At the DFT-r2SCAN level, As₁₂Nb₃Ti₁₃ (R3) (remark: the magnetic order is undecided) shows a total spin moment per formula unit of 0.34 μB.